First-principles data

formula & symmetry & case & functional & result \\
\hline
HfZrCO & P3m1 & on the lattice of HfZrCN & PBE & density of states within about 0.2 eV of the Fermi energy 0.240 states/eV per atom; mean Fermi velocity ⟨v$_{F}$⟩ 4.041 10⁵ m/s \\
tetragonal tantalum trialuminide & I4/mmm, No. 139 & same cell size and shape as HfAl$_{3}$ & PBEsol & density of states within about 0.2 eV of the Fermi energy 0.190 states/eV per atom; mean Fermi velocity ⟨v$_{F}$⟩ 3.541 10⁵ m/s; direction-averaged Drude plasma frequency 2.016 eV; free-carrier plasma energy in the ab plane 1.911 eV; direction-averaged ρλ 46.91 10⁻¹⁶ Ω m²; in-plane ρλ product 53.90 10⁻¹⁶ Ω m² \\
η-AuSn$_{4}$ & Ccce, No. 68 & - & PBEsol & density of states within about 0.2 eV of the Fermi energy 0.443 states/eV per atom \\
B2 YAu & Pm$\bar{3}$m, No. 221 & - & r²SCAN & density of states within about 0.2 eV of the Fermi energy 0.524 states/eV per atom; mean Fermi velocity ⟨v$_{F}$⟩ 6.925 10⁵ m/s \\
rhombohedral PdNiSi$_{4}$ & R$\bar{3}$m, No. 166 & - & r²SCAN & density of states within about 0.2 eV of the Fermi energy 0.314 states/eV per atom \\
A15 V$_{3}$Sn & - & - & PBEsol & density of states within about 0.2 eV of the Fermi energy 1.471 states/eV per atom \\
tetragonal TiVC$_{2}$ & P4/mmm, No. 123 & same cell size and shape as TiNbC$_{2}$ & PBE & density of states within about 0.2 eV of the Fermi energy 0.497 states/eV per atom; mean Fermi velocity ⟨v$_{F}$⟩ 3.870 10⁵ m/s \\
Pt2Al3 & P-3m1 & +3% biaxial strain in the (0001) plane, other dimensions held & PBEsol & density of states within about 0.2 eV of the Fermi energy 0.187 states/eV per atom; direction-averaged Drude plasma frequency 5.378 eV; free-carrier plasma energy in the ab plane 5.842 eV; direction-averaged ρλ 16.95 10⁻¹⁶ Ω m²; in-plane ρλ product 14.36 10⁻¹⁶ Ω m²; ρλ along the c-axis 26.48 10⁻¹⁶ Ω m² \\
monoclinic HfZr$_{3}$N$_{4}$ & C2/m, No. 12 & uniaxial strain ε = +1.6% along [010] & LDA (VWN) & density of states within about 0.2 eV of the Fermi energy 0.319 states/eV per atom \\
hexagonal Ta$_{2}$NbN$_{3}$ & P$\bar{6}$m2, No. 187 & - & LDA & density of states within about 0.2 eV of the Fermi energy 0.083 states/eV per atom \\
TaNbP2 & P4/mmm & - & r²SCAN & density of states within about 0.2 eV of the Fermi energy 0.676 states/eV per atom; direction-averaged Drude plasma frequency 8.102 eV; free-carrier plasma energy in the ab plane 8.182 eV; intraband plasma frequency ω$_{p}$ (E ∥ c) 7.941 eV; direction-averaged ρλ 5.883 10⁻¹⁶ Ω m²; in-plane ρλ product 5.805 10⁻¹⁶ Ω m² \\
cubic Ta$_{3}$Sn & Pm$\bar{3}$n, No. 223 & - & PBE & density of states within about 0.2 eV of the Fermi energy 1.160 states/eV per atom \\
Pt2Si & I4/mmm & at 3 GPa & PBE & density of states within about 0.2 eV of the Fermi energy 0.247 states/eV per atom; mean Fermi velocity ⟨v$_{F}$⟩ 10.50 10⁵ m/s \\
TaZrN & P4/nmm & - & r²SCAN & density of states within about 0.2 eV of the Fermi energy 0.571 states/eV per atom \\
hexagonal RuNbN$_{2}$ & P$\bar{6}$m2, No. 187 & same cell size and shape as TaNbN$_{2}$ & AM05 & density of states within about 0.2 eV of the Fermi energy 0.903 states/eV per atom; mean Fermi velocity ⟨v$_{F}$⟩ 2.656 10⁵ m/s \\
HfWAlC & P-6m2 & - & r²SCAN & density of states within about 0.2 eV of the Fermi energy 0.530 states/eV per atom \\